DFT results

Sb2H8IBr (P4mm)
functional: PET-OMAD-S+D3(BJ) (machine-learned potential)
E_form: 0.0 eV atom⁻¹

BaNiP2O8 (P-3)
functional: r²SCAN+U
one-dimensional rms displacement of Ba atoms at 298 K: 0.090 Å
one-dimensional rms displacement of Ni atoms at 298 K: 0.059 Å
one-dimensional rms displacement of P atoms at 298 K: 0.064 Å
one-dimensional rms displacement of O atoms at 298 K: 0.086 Å

CrHfSe4 (P2/m)
functional: r²SCAN+rVV10
calculated band gap energy E_g of the free-standing monolayer: 0.00 eV

GaPd2Sr (R-3m)
functional: r2SCAN
ab-plane ρ × λ: 8.999 10⁻¹⁶ Ω m²
product of resistivity and electron mean free path along the c direction: 38.00 10⁻¹⁶ Ω m²

Al2Mg2Se5 (P-3m1), Li at the Mg position
functional: r²SCAN+rVV10 with HSE06 band edges
remark: further charges may be stable
(0/-) thermodynamic transition level above the valence band edge: 0.56 eV
(0/-) thermodynamic transition level below the conduction band edge: 1.57 eV

NiCa3Sr (Pm-3m)
functional: r2SCAN
real relative permittivity (n² − k²) at 633 nm: -6.7
imaginary part of the dielectric function at 633 nm: 9.0

VHgO3 (P-1)
functional: r²SCAN+rVV10
CB effective mass m_n* within the layers: 1.5 mₑ
electron density-of-states effective mass: 3.0 mₑ
N_c at 300 K: 1.3e+20 cm^-3
energy difference between the first and second conduction bands: 0.30 eV
hole eff. mass: 1.1 mₑ
in-plane hole effective mass: 0.84 mₑ

ordered Hf0.5Zr0.5TiAs (Cmmm)
functional: SCAN
remark: doubtful: it includes the strain energy of another functional's geometry
E_form: -1.0 eV atom⁻¹

GaTi6C (R-3)
functional: PBEsol
E_form: -0.4 eV atom⁻¹

Pd2NbTi (P4/mmm)
functional: MACE-MPA-0 (machine-learned potential)
bulk elastic modulus: 170 GPa

Mo3B2 (Immm)
functional: r2SCAN
partial DOS of Mo 4d states at E_F per eV and Mo atom: 0.73
partial DOS of B 2p states at E_F per eV and B atom: 0.080

MgLaGe2 (I41/amd)
functional: r2SCAN
Drude plasma frequency: 3.03 eV
rms band velocity at the Fermi level: 5.91 ×10⁵ m/s
ρλ: 33.6 ×10⁻¹⁶ Ω m²
smallest intraband plasma frequency: 2.06 eV
maximum plasma frequency: 3.41 eV
ρ × λ (best axis): 27.5 ×10⁻¹⁶ Ω m²